Nb10Ge6B (P-31m) / r2SCAN meta-GGA / bandwidth of hyperbolic dispersion 0.00 eV / absorptive part ε2 of the interband dielectric function averaged from 800 to 2500 nm 43
Mg3Pt2Au (P4/mmm) / r2SCAN meta-GGA / bandwidth of hyperbolic dispersion 0.00 eV / absorptive part ε2 of the interband dielectric function averaged from 800 to 2500 nm 42
In5Ga2Bi5 (C2/m) / r2SCAN+rVV10 / bandwidth of hyperbolic dispersion 0.00 eV / absorptive part ε2 of the interband dielectric function averaged from 800 to 2500 nm 75
Sr2AgAu3Al4 (P-4m2) / r2SCAN meta-GGA / bandwidth of hyperbolic dispersion 0.00 eV / absorptive part ε2 of the interband dielectric function averaged from 800 to 2500 nm 42